Task: estimate the r2SCAN result for monoclinic TaNb$_{2}$W$_{3}$Al$_{2}$ (space group C2).
Answer: conventional cell volume (Z = 2) 261.3 Å³ and volume per atom 16.33 Å³

Task: estimate the AM05 result for monoclinic KCu$_{4}$AsS$_{4}$ (space group P2$_{1}$).
Answer: unit-cell volume 378.6 Å³ and number of atoms in the cell 20

Q: What does PET-OMAD-S (machine-learned potential) give for monoclinic TaNb$_{3}$P$_{4}$ (space group C2)?
A: The unit cell volume is 248.6 Å³, the number of formula units Z is 2 and the volume per atom is 15.54 Å³.

Task: estimate the r2SCAN result for LaZrCo2Sn2 (space group P-3m1).
Answer: volume of the conventional unit cell 126.7 Å³, number of atoms in the cell 6 and volume per atom 21.11 Å³

Q: What does r²SCAN+D4 give for orthorhombic ScOF (space group Pmmn)?
A: The volume of the conventional unit cell is 69.48 Å³ and the number of formula units Z is 2.

Q: What does PBE give for Cu3TaTe4 (space group P-43m)?
A: The unit cell volume (8 atoms) is 216.9 Å³ and the volume per atom is 27.12 Å³.

Q: What does vdW-DF3-opt1 give for orthorhombic HfTi$_{2}$Os$_{3}$Al$_{6}$ (space group Imm2)?
A: The conventional cell volume (24 atoms) is 355.1 Å³.

Task: estimate the PET-MAD-S 1.6 (machine-learned potential) result for trigonal BaSrLi$_{2}$Sb$_{2}$ (space group P$\bar{3}$m1).
Answer: conventional cell volume (6 atoms) 179.5 Å³ and volume per atom 29.92 Å³

Task: estimate the MACE-MPA-0 (machine-learned potential) result for monoclinic Mg$_{2}$Al$_{3}$GaO$_{8}$ (space group Cm).
Answer: conventional cell volume 253.0 Å³ and number of formula units Z 2

Task: estimate the r2SCAN result for rhombohedral Li$_{2}$Mg$_{5}$Hf$_{10}$N$_{16}$ (space group R$\bar{3}$m).
Answer: unit cell volume (hexagonal axes, 99 atoms) 1099 Å³

Task: estimate the r2SCAN result for orthorhombic Sc$_{3}$Se (space group Cmcm).
Answer: volume of the conventional unit cell (Z = 4) 340.8 Å³

Q: What does rev-vdW-DF2 give for rhombohedral SnAsTe$_{3}$ (space group R3m)?
A: The unit cell volume (hexagonal axes, 15 atoms) is 445.7 Å³.